With DFT (r2SCAN), we obtain for monoclinic Nb2Se2S in P2_1/m, no. 11 a mean Bader basin volume (Nb) of 14.0 Å³, a mean Bader basin volume (Se) of 24.9 Å³ and a mean Bader basin volume (S) of 21.7 Å³.
Calculations on C24H10N2Na2O18Zn4 in C2/m with r²SCAN+rVV10 yield a mean Bader basin volume (Na) of 8.6 Å³, a mean Bader basin volume (Zn) of 10.8 Å³, a mean Bader basin volume (C) of 8.0 Å³, a mean Bader basin volume (O) of 16.3 Å³, a mean Bader basin volume (N) of 13.7 Å³ and a mean Bader basin volume (H) of 5.8 Å³.
Calculations on rhombohedral CaBi2GaO6 in R3, no. 146 with DFT (r2SCAN) yield a mean Bader basin volume (Ca) of 11.4 Å³, a mean Bader basin volume (Bi) of 17.8 Å³, a mean Bader basin volume (Ga) of 7.5 Å³ and a mean Bader basin volume (O) of 13.8 Å³.
With DFT (r2SCAN), we obtain for monoclinic ScCu2Zn2 in P2_1/m, no. 11 a mean Bader basin volume (Sc) of 11.6 Å³, a mean Bader basin volume (Cu) of 16.2 Å³ and a mean Bader basin volume (Zn) of 16.3 Å³.
Calculations on monoclinic C12H2F8N2S4 in P2_1/c, no. 14 with r²SCAN+rVV10 yield a mean Bader basin volume (C) of 8.5 Å³, a mean Bader basin volume (H) of 3.1 Å³, a mean Bader basin volume (N) of 12.3 Å³, a mean Bader basin volume (S) of 25.0 Å³ and a mean Bader basin volume (F) of 14.9 Å³.
Calculations on Cs2PbCdF6 in Fm-3m with DFT (r2SCAN) yield a mean Bader basin volume (Cs) of 34.7 Å³, a mean Bader basin volume (Pb) of 20.5 Å³, a mean Bader basin volume (Cd) of 14.0 Å³ and a mean Bader basin volume (F) of 16.2 Å³.
With DFT (r2SCAN), we obtain for rhombohedral BaAu6Sn8 in R-3, no. 148 a mean Bader basin volume (Ba) of 26.0 Å³, a mean Bader basin volume (Au) of 28.8 Å³ and a mean Bader basin volume (Sn) of 25.4 Å³.
Calculations on orthorhombic CaAgAu in Imm2, no. 44 with DFT (r2SCAN) yield a mean Bader basin volume (Ca) of 14.4 Å³, a mean Bader basin volume (Ag) of 24.2 Å³ and a mean Bader basin volume (Au) of 29.1 Å³.